Calculated properties

compound  symmetry  method  unit cell volume (64 atoms) [Å³]
orthorhombic TlP2N3F2  Fdd2, No. 43  DFT-r2SCAN  901.8